Calculated properties

Formula & Space group & Functional & Result \\
\hline
F$_5$KTl$_4$ & I4/m, no. 87 & r2SCAN & nearest neighbours (Tl–F) 2.44 Å; nearest neighbours (K–F) 2.58 Å \\
B$_2$H$_{11}$LiN$_2$ & P2$_1$/c, no. 14 & r2SCAN+rVV10 & nearest neighbours (N–H) 1.02 Å; nearest neighbours (B–H) 1.21 Å; nearest neighbours (Li–H) 1.95 Å \\
Ga$_4$MnS$_8$Zn & C2, no. 5 & r2SCAN & nearest neighbours (Ga–S) 2.28 Å; nearest neighbours (Zn–S) 2.35 Å; nearest neighbours (Mn–S) 2.40 Å \\
Ti4V2C3As3 & C2/c & r2SCAN & nearest neighbours (V–C) 2.09 Å; nearest neighbours (Ti–C) 2.16 Å; nearest neighbours (Ti–As) 2.57 Å \\
O$_{12}$P$_4$V & P2$_1$, no. 4 & r2SCAN+U & nearest neighbours (P–O) 1.45 Å; nearest neighbours (V–O) 1.83 Å \\
BaGeMg$_2$Si & I4mm, no. 107 & r2SCAN & nearest neighbours (Ge–Si) 2.55 Å; nearest neighbours (Mg–Si) 2.77 Å; nearest neighbours (Ba–Ge) 3.53 Å \\
AtLuS & Pmmn, no. 59 & r2SCAN+rVV10 & nearest neighbours (Lu–S) 2.65 Å; nearest neighbours (Lu–At) 3.06 Å \\
Au$_6$InPd$_{12}$ & R$\bar{3}$, no. 148 & r2SCAN & nearest neighbours (Pd–Pd) 2.80 Å; nearest neighbours (Pd–Au) 2.81 Å; nearest neighbours (Pd–In) 2.81 Å \\
CsSb2F7 & C2/c & r2SCAN & nearest neighbours (Sb–F) 1.94 Å; nearest neighbours (Cs–F) 3.02 Å \\
Mg$_4$MnO$_5$ & C2/m, no. 12 & r2SCAN+U & nearest neighbours (Mg–O) 2.08 Å; nearest neighbours (Mn–O) 2.17 Å \\
N$_4$Na$_2$PTa & I$\bar{4}$, no. 82 & r2SCAN & nearest neighbours (P–N) 1.64 Å; nearest neighbours (Ta–N) 1.92 Å; nearest neighbours (Na–N) 2.47 Å \\
Ga$_2$Pt$_2$Sr & P4/nmm, no. 129 & r2SCAN & nearest neighbours (Pt–Ga) 2.52 Å; nearest neighbours (Sr–Pt) 3.33 Å \\
Mg2Pd6Cu & P42/mnm & r2SCAN & nearest neighbours (Pd–Cu) 2.57 Å; nearest neighbours (Mg–Pd) 2.66 Å \\
BaNaP$_4$Rh$_4$ & Cmmm, no. 65 & r2SCAN & nearest neighbours (Rh–P) 2.32 Å; nearest neighbours (Na–P) 3.31 Å; nearest neighbours (Ba–P) 3.32 Å \\
CaMg(HAsO$_4$)$_2$·2H$_2$O & P$\bar{1}$, no. 2 & r2SCAN+rVV10 & nearest neighbours (H–O) 0.97 Å; nearest neighbours (As–O) 1.67 Å; nearest neighbours (Mg–O) 2.05 Å; nearest neighbours (Ca–O) 2.30 Å \\
Au$_2$Ba$_3$In$_4$ & C2/m, no. 12 & r2SCAN & nearest neighbours (Au–In) 2.91 Å; nearest neighbours (Ba–In) 3.40 Å; nearest neighbours (Ba–Au) 3.41 Å \\